With r2SCAN meta-GGA, we obtain for Li3MgGe5 [Amm2] a volume of the conventional unit cell of 302.0 Å³ and a number of formula units Z of 2. With PET-OMat-S (machine-learned potential), we obtain for FeB-type TiB a unit cell volume (Z = 4) of 85.46 Å³. Calculations on Fe2ClF5 [I41md] with r²SCAN+U yield a unit cell volume of 600.0 Å³ and a number of atoms in the cell of 32. With HSE06 hybrid DFT, we obtain for Lu2BiSbO8 [C2] a volume of the unit cell (Z = 2) of 296.5 Å³ and a volume per atom of 12.35 Å³.